Computed values

When Na4SrP2 in R-3m is calculated with r2SCAN, the net magnetic moment is 0.00 μB/formula unit.